Computed values

Within r²SCAN+U, VMoO2 (Pc) is found to have a constant-volume heat capacity (Cv, 50 K) of 11.6 J/(mol K), a constant-volume heat capacity (Cv, 100 K) of 32.4 J/(mol K), a constant-volume heat capacity (Cv, 200 K) of 62.8 J/(mol K), a constant-volume heat capacity (Cv, 298 K) of 78.8 J/(mol K), a constant-volume heat capacity (Cv, 600 K) of 93.6 J/(mol K) and a constant-volume heat capacity (Cv, 1000 K) of 97.6 J/(mol K). Within DFT (r2SCAN), KPF₆ (R-3) is found to have a constant-volume heat capacity (Cv, 50 K) of 45.6 J/(mol K), a constant-volume heat capacity (Cv, 100 K) of 73.6 J/(mol K), a constant-volume heat capacity (Cv, 200 K) of 116.0 J/(mol K), a constant-volume heat capacity (Cv, 298 K) of 145.6 J/(mol K), a constant-volume heat capacity (Cv, 600 K) of 181.6 J/(mol K) and a constant-volume heat capacity (Cv, 1000 K) of 192.8 J/(mol K). Within DFT (r2SCAN), Cu₂HgGeSe₂S₂ (C2) is found to have a constant-volume heat capacity (Cv, 50 K) of 72.0 J/(mol K), a constant-volume heat capacity (Cv, 100 K) of 128.0 J/(mol K), a constant-volume heat capacity (Cv, 200 K) of 173.6 J/(mol K), a constant-volume heat capacity (Cv, 298 K) of 186.4 J/(mol K), a constant-volume heat capacity (Cv, 600 K) of 196.0 J/(mol K) and a constant-volume heat capacity (Cv, 1000 K) of 198.4 J/(mol K). TlScTe2 (R-3m) was studied in r²SCAN+rVV10, where its constant-volume heat capacity (Cv, 50 K) equals 56.0 J/(mol K), its constant-volume heat capacity (Cv, 100 K) equals 82.0 J/(mol K), its constant-volume heat capacity (Cv, 200 K) equals 94.4 J/(mol K), its constant-volume heat capacity (Cv, 298 K) equals 97.2 J/(mol K), its constant-volume heat capacity (Cv, 600 K) equals 99.2 J/(mol K) and its constant-volume heat capacity (Cv, 1000 K) equals 99.6 J/(mol K). Co(C₂H₈N₂)(C₂O₄) (P-1) was studied in r²SCAN+rVV10, where its constant-volume heat capacity (Cv, 50 K) equals 32 J/(mol K), its constant-volume heat capacity (Cv, 100 K) equals 86 J/(mol K), its constant-volume heat capacity (Cv, 200 K) equals 150 J/(mol K), its constant-volume heat capacity (Cv, 298 K) equals 196 J/(mol K), its constant-volume heat capacity (Cv, 600 K) equals 300 J/(mol K) and its constant-volume heat capacity (Cv, 1000 K) equals 370 J/(mol K). ScGa₂ (Imma) was studied in DFT (r2SCAN), where its constant-volume heat capacity (Cv, 50 K) equals 20.4 J/(mol K), its constant-volume heat capacity (Cv, 100 K) equals 48.0 J/(mol K), its constant-volume heat capacity (Cv, 200 K) equals 66.0 J/(mol K), its constant-volume heat capacity (Cv, 298 K) equals 70.8 J/(mol K), its constant-volume heat capacity (Cv, 600 K) equals 73.8 J/(mol K) and its constant-volume heat capacity (Cv, 1000 K) equals 74.4 J/(mol K). Within DFT (r2SCAN), NaTmS₂ (R-3m) is found to have a constant-volume heat capacity (Cv, 50 K) of 24.0 J/(mol K), a constant-volume heat capacity (Cv, 100 K) of 58.4 J/(mol K), a constant-volume heat capacity (Cv, 200 K) of 85.2 J/(mol K), a constant-volume heat capacity (Cv, 298 K) of 92.8 J/(mol K), a constant-volume heat capacity (Cv, 600 K) of 98.0 J/(mol K) and a constant-volume heat capacity (Cv, 1000 K) of 99.2 J/(mol K). NiRhAs (P4/nmm) was studied in DFT (r2SCAN), where its constant-volume heat capacity (Cv, 50 K) equals 18.0 J/(mol K), its constant-volume heat capacity (Cv, 100 K) equals 44.4 J/(mol K), its constant-volume heat capacity (Cv, 200 K) equals 64.2 J/(mol K), its constant-volume heat capacity (Cv, 298 K) equals 69.6 J/(mol K), its constant-volume heat capacity (Cv, 600 K) equals 73.5 J/(mol K) and its constant-volume heat capacity (Cv, 1000 K) equals 74.4 J/(mol K). Pb3O(OH)2I2 (C2/m) was studied in DFT (r2SCAN), where its constant-volume heat capacity (Cv, 50 K) equals 98 J/(mol K), its constant-volume heat capacity (Cv, 100 K) equals 141 J/(mol K), its constant-volume heat capacity (Cv, 200 K) equals 186 J/(mol K), its constant-volume heat capacity (Cv, 298 K) equals 206 J/(mol K), its constant-volume heat capacity (Cv, 600 K) equals 225 J/(mol K) and its constant-volume heat capacity (Cv, 1000 K) equals 232 J/(mol K). CrNb₂S₆ (C2/m) was studied in r²SCAN+rVV10, where its constant-volume heat capacity (Cv, 50 K) equals 39.6 J/(mol K), its constant-volume heat capacity (Cv, 100 K) equals 100.8 J/(mol K), its constant-volume heat capacity (Cv, 200 K) equals 173.7 J/(mol K), its constant-volume heat capacity (Cv, 298 K) equals 198.9 J/(mol K), its constant-volume heat capacity (Cv, 600 K) equals 217.8 J/(mol K) and its constant-volume heat capacity (Cv, 1000 K) equals 222.3 J/(mol K). Within r²SCAN+U, La₂ScVO₆ (P2₁/c) is found to have a constant-volume heat capacity (Cv, 50 K) of 31 J/(mol K), a constant-volume heat capacity (Cv, 100 K) of 85 J/(mol K), a constant-volume heat capacity (Cv, 200 K) of 164 J/(mol K), a constant-volume heat capacity (Cv, 298 K) of 201 J/(mol K), a constant-volume heat capacity (Cv, 600 K) of 235 J/(mol K) and a constant-volume heat capacity (Cv, 1000 K) of 244 J/(mol K). TlBSe₃ (Cc) was studied in DFT (r2SCAN), where its constant-volume heat capacity (Cv, 50 K) equals 53.0 J/(mol K), its constant-volume heat capacity (Cv, 100 K) equals 77.5 J/(mol K), its constant-volume heat capacity (Cv, 200 K) equals 99.0 J/(mol K), its constant-volume heat capacity (Cv, 298 K) equals 109.5 J/(mol K), its constant-volume heat capacity (Cv, 600 K) equals 120.0 J/(mol K) and its constant-volume heat capacity (Cv, 1000 K) equals 123.0 J/(mol K). Within r²SCAN+U, CoIn₂O₄ (Fd-3m) is found to have a constant-volume heat capacity (Cv, 50 K) of 21.0 J/(mol K), a constant-volume heat capacity (Cv, 100 K) of 57.4 J/(mol K), a constant-volume heat capacity (Cv, 200 K) of 112.7 J/(mol K), a constant-volume heat capacity (Cv, 298 K) of 140.0 J/(mol K), a constant-volume heat capacity (Cv, 600 K) of 164.5 J/(mol K) and a constant-volume heat capacity (Cv, 1000 K) of 170.8 J/(mol K). Within r²SCAN+rVV10, ordered AlSb₀.₂₅As₀.₇₅ (P-43m) is found to have a constant-volume heat capacity (Cv, 50 K) of 11.2 J/(mol K), a constant-volume heat capacity (Cv, 100 K) of 24.0 J/(mol K), a constant-volume heat capacity (Cv, 200 K) of 39.0 J/(mol K), a constant-volume heat capacity (Cv, 298 K) of 44.2 J/(mol K), a constant-volume heat capacity (Cv, 600 K) of 48.4 J/(mol K) and a constant-volume heat capacity (Cv, 1000 K) of 49.4 J/(mol K). Ba₃Fe₂WO₉ (P-3m1) was studied in r²SCAN+U, where its constant-volume heat capacity (Cv, 50 K) equals 57 J/(mol K), its constant-volume heat capacity (Cv, 100 K) equals 146 J/(mol K), its constant-volume heat capacity (Cv, 200 K) equals 253 J/(mol K), its constant-volume heat capacity (Cv, 298 K) equals 304 J/(mol K), its constant-volume heat capacity (Cv, 600 K) equals 354 J/(mol K) and its constant-volume heat capacity (Cv, 1000 K) equals 366 J/(mol K). Cr₄SnS₈ (F-43m) was studied in DFT (r2SCAN), where its constant-volume heat capacity (Cv, 50 K) equals 47 J/(mol K), its constant-volume heat capacity (Cv, 100 K) equals 139 J/(mol K), its constant-volume heat capacity (Cv, 200 K) equals 248 J/(mol K), its constant-volume heat capacity (Cv, 298 K) equals 286 J/(mol K), its constant-volume heat capacity (Cv, 600 K) equals 313 J/(mol K) and its constant-volume heat capacity (Cv, 1000 K) equals 321 J/(mol K). Within DFT (r2SCAN), SrGa₂P₂ (P6₃/mmc) is found to have a constant-volume heat capacity (Cv, 50 K) of 30.5 J/(mol K), a constant-volume heat capacity (Cv, 100 K) of 69.0 J/(mol K), a constant-volume heat capacity (Cv, 200 K) of 103.5 J/(mol K), a constant-volume heat capacity (Cv, 298 K) of 114.5 J/(mol K), a constant-volume heat capacity (Cv, 600 K) of 122.0 J/(mol K) and a constant-volume heat capacity (Cv, 1000 K) of 123.5 J/(mol K). CsCuC₂ (P4₂/mmc) was studied in DFT (r2SCAN), where its constant-volume heat capacity (Cv, 50 K) equals 36.4 J/(mol K), its constant-volume heat capacity (Cv, 100 K) equals 52.4 J/(mol K), its constant-volume heat capacity (Cv, 200 K) equals 71.2 J/(mol K), its constant-volume heat capacity (Cv, 298 K) equals 80.0 J/(mol K), its constant-volume heat capacity (Cv, 600 K) equals 89.6 J/(mol K) and its constant-volume heat capacity (Cv, 1000 K) equals 94.4 J/(mol K). TiPd₄Al₅ (P4/mmm) was studied in DFT (r2SCAN), where its constant-volume heat capacity (Cv, 50 K) equals 60 J/(mol K), its constant-volume heat capacity (Cv, 100 K) equals 137 J/(mol K), its constant-volume heat capacity (Cv, 200 K) equals 207 J/(mol K), its constant-volume heat capacity (Cv, 298 K) equals 229 J/(mol K), its constant-volume heat capacity (Cv, 600 K) equals 244 J/(mol K) and its constant-volume heat capacity (Cv, 1000 K) equals 247 J/(mol K). CrB (Cmcm) was studied in DFT (r2SCAN), where its constant-volume heat capacity (Cv, 50 K) equals 1.0 J/(mol K), its constant-volume heat capacity (Cv, 100 K) equals 8.2 J/(mol K), its constant-volume heat capacity (Cv, 200 K) equals 23.6 J/(mol K), its constant-volume heat capacity (Cv, 298 K) equals 33.2 J/(mol K), its constant-volume heat capacity (Cv, 600 K) equals 44.4 J/(mol K) and its constant-volume heat capacity (Cv, 1000 K) equals 47.8 J/(mol K). In the lab, it shows a heat capacity of 8.561 cal/(mol K) (298 K). PrGaO3 (Pnma) was studied in DFT (r2SCAN), where its constant-volume heat capacity (Cv, 50 K) equals 14.5 J/(mol K), its constant-volume heat capacity (Cv, 100 K) equals 41.5 J/(mol K), its constant-volume heat capacity (Cv, 200 K) equals 80.5 J/(mol K), its constant-volume heat capacity (Cv, 298 K) equals 99.5 J/(mol K), its constant-volume heat capacity (Cv, 600 K) equals 117.0 J/(mol K) and its constant-volume heat capacity (Cv, 1000 K) equals 122.0 J/(mol K). Within DFT (r2SCAN), Sc9Ni5Ge8 (Immm) is found to have a constant-volume heat capacity (Cv, 50 K) of 119 J/(mol K), a constant-volume heat capacity (Cv, 100 K) of 319 J/(mol K), a constant-volume heat capacity (Cv, 200 K) of 471 J/(mol K), a constant-volume heat capacity (Cv, 298 K) of 510 J/(mol K), a constant-volume heat capacity (Cv, 600 K) of 539 J/(mol K) and a constant-volume heat capacity (Cv, 1000 K) of 546 J/(mol K). Ca₂NI (P6₃/mmc) was studied in DFT (r2SCAN), where its constant-volume heat capacity (Cv, 50 K) equals 25.2 J/(mol K), its constant-volume heat capacity (Cv, 100 K) equals 55.6 J/(mol K), its constant-volume heat capacity (Cv, 200 K) equals 82.0 J/(mol K), its constant-volume heat capacity (Cv, 298 K) equals 90.8 J/(mol K), its constant-volume heat capacity (Cv, 600 K) equals 97.2 J/(mol K) and its constant-volume heat capacity (Cv, 1000 K) equals 98.8 J/(mol K). β-AgVO3 (Cm) was studied in DFT (r2SCAN), where its constant-volume heat capacity (Cv, 50 K) equals 24.5 J/(mol K), its constant-volume heat capacity (Cv, 100 K) equals 49.0 J/(mol K), its constant-volume heat capacity (Cv, 200 K) equals 80.0 J/(mol K), its constant-volume heat capacity (Cv, 298 K) equals 96.5 J/(mol K), its constant-volume heat capacity (Cv, 600 K) equals 115.5 J/(mol K) and its constant-volume heat capacity (Cv, 1000 K) equals 121.0 J/(mol K).